First-principles data

1. NaGdS2 [R-3m, #166]: r2SCAN meta-GGA energy of formation -2.11 eV/atom
2. C18H18N8NiO2 [P-1, #2]: r²SCAN+rVV10 magnetisation 0.052 T
3. PtAm [Cmcm, #63]: r2SCAN meta-GGA mean Bader charge (Am) 1.26 e, mean Bader charge (Pt) -1.26 e
4. AlNi2Ti2Sb [I-42d, #122], conduction-band electrons: r²SCAN+SOC (remark: The undoped crystal's own electrons and holes change the coefficient by 10 μV/K or more up to 10¹⁸ per cm³ at 600 K and up to 10¹⁹ at 900 K, and the second set's often at heavier doping and lower temperature too. Those values hang on the gap, and on giving electrons and holes the same relaxation time. HSE06 gives these bands a gap of 0.79 eV) highest power factor over relaxation time (300 K) 14 ×10¹⁰ W/(m K² s), highest power factor over relaxation time (600 K) 34 ×10¹⁰ W/(m K² s), highest power factor over relaxation time (900 K) 56 ×10¹⁰ W/(m K² s)
5. V3LaO9 [P2_1/m, #11]: Boltzmann equation in r²SCAN share of the lattice thermal conductivity that is tunnelling between modes at 300 K by the Boltzmann equation in r2SCAN 19.03 %, ratio of the lattice thermal conductivity in r2SCAN at 300 K in the best direction to that in the worst 1.88, lattice thermal conductivity in r2SCAN at 300 K in the worst direction 1.49 W/(m K), mean width of the phonons, as a share of their frequency, in r2SCAN at 300 K 3.0 %, mean lattice thermal conductivity at 300 K by the Boltzmann equation in r2SCAN 2.12 W/(m K)
6. tungstia (WO3) [P-42_1m, #113], under +1.5% shear between [110] and [001]: mBJ mean electron mass 0.47 m_e; vs experimental value: unstrained WO3 (P21/c): electron mass = 0.9 m_e (298 K, approximate value)
7. CrMgRbCl6 [P312, #149]: r²SCAN+U+rVV10 shifted to the HSE06 gap onset of direct absorption at 1 per μm 4.22 eV, computed onset above band gap 0.06 eV, onset of direct absorption at 10 per μm 4.34 eV, direct absorption at 589 nm 0.00 per μm, efficiency of an ideal solar cell 0.5 μm thick by direct absorption 0.0 %
8. Ba4Sb3 [I-43d, #220]: r²SCAN+rVV10 elastic constant (C11) 60.4 GPa, elastic constant (C12) 15.7 GPa, elastic constant (C44) 12.1 GPa
9. AuNbTa [P4/nmm, #129]: HSE06 hybrid DFT computed band gap 0.00 eV
10. ordered Mg0.5Cd0.5Se0.5S0.5 [P3m1, #156], conduction-band electrons: r²SCAN+SOC Seebeck coefficient at 900 K (doping 1e+18 per cm³) -426 μV/K, Seebeck coefficient at 900 K (doping 1e+19 per cm³) -234 μV/K, Seebeck coefficient at 900 K (doping 1e+20 per cm³) -86 μV/K
11. indium(II) sulfide (InS) [P6_3/mmc, #194]: r²SCAN+SOC undoped conductivity over relaxation time (900 K) 0.0017 ×10¹⁸ per Ω m s
12. Al2Au2Th [P4/nmm, #129]: r2SCAN meta-GGA energy of formation -0.77 eV/atom